Computed values

Task: estimate the r2SCAN result for Al1 Cu1 Zr2 (space group #38).
Answer: electrons per atom (filled shells, Zr 4d) 3.1, band centre from the Fermi level (filled shells, Zr 4d) -1.51 eV, electrons per atom (filled shells, Cu 3d) 9.6, band centre from the Fermi level (filled shells, Cu 3d) -3.36 eV, electrons per atom (filled shells, Al 3p) 2.5 and band centre from the Fermi level (filled shells, Al 3p) -2.26 eV

Q: What does r2SCAN give for Al1 C2 P1 Ta4 (space group #187)?
A: The electrons per atom (filled shells, Ta 5d) is 4.0, the band centre from the Fermi level (filled shells, Ta 5d) is -3.97 eV, the electrons per atom (filled shells, Al 3p) is 2.2, the band centre from the Fermi level (filled shells, Al 3p) is -3.42 eV, the electrons per atom (filled shells, C 2p) is 3.3 and the band centre from the Fermi level (filled shells, C 2p) is -5.38 eV.

Q: What does r2SCAN give for Au3 Cu1 Ga4 La2 (space group #115)?
A: The electrons per atom (filled shells, La 5d) is 2.1, the band centre from the Fermi level (filled shells, La 5d) is -2.42 eV, the electrons per atom (filled shells, La 4f) is 0.2, the band centre from the Fermi level (filled shells, La 4f) is -1.88 eV, the electrons per atom (filled shells, Cu 3d) is 9.7 and the band centre from the Fermi level (filled shells, Cu 3d) is -2.93 eV.

Q: What does r2SCAN+rVV10 give for Ag1 Ba6 I3 Se2 (space group #12)?
A: The electrons per atom (filled shells, Ag 4d) is 9.9, the band centre from the Fermi level (filled shells, Ag 4d) is -4.96 eV, the electrons per atom (filled shells, Ba 5p) is 6.0, the band centre from the Fermi level (filled shells, Ba 5p) is -14.81 eV, the electrons per atom (filled shells, Se 4p) is 5.4 and the band centre from the Fermi level (filled shells, Se 4p) is -3.73 eV.

Q: What does r2SCAN give for Y6Si5 (space group Ibam)?
A: The electrons per atom (filled shells, Y 4d) is 2.0, the band centre from the Fermi level (filled shells, Y 4d) is -1.90 eV, the electrons per atom (filled shells, Si 3p) is 3.1 and the band centre from the Fermi level (filled shells, Si 3p) is -1.65 eV.

Q: What does r2SCAN+rVV10 give for Ag1 Be1 Br4 Tl1 (space group #11)?
A: The electrons per atom (filled shells, Tl 6s) is 2.0, the band centre from the valence band top (filled shells, Tl 6s) is -3.67 eV, the electrons per atom (filled shells, Tl 6p) is 0.7, the electrons per atom (filled shells, Ag 4d) is 9.9, the band centre from the valence band top (filled shells, Ag 4d) is -1.80 eV and the electrons per atom (filled shells, Br 4p) is 5.3.

Q: What does r2SCAN give for Bi2 Pd3 Sb2 (space group #12)?
A: The electrons per atom (filled shells, Sb 5s) is 1.7, the band centre from the Fermi level (filled shells, Sb 5s) is -9.44 eV, the electrons per atom (filled shells, Sb 5p) is 3.2 and the band centre from the Fermi level (filled shells, Sb 5p) is -3.34 eV.

Q: What does r2SCAN give for LaRu2SbN (space group Cmcm)?
A: The electrons per atom (filled shells, La 5d) is 2.0, the band centre from the Fermi level (filled shells, La 5d) is -2.91 eV, the electrons per atom (filled shells, La 4f) is 0.2, the band centre from the Fermi level (filled shells, La 4f) is -2.11 eV, the electrons per atom (filled shells, Ru 4d) is 7.2 and the band centre from the Fermi level (filled shells, Ru 4d) is -2.76 eV.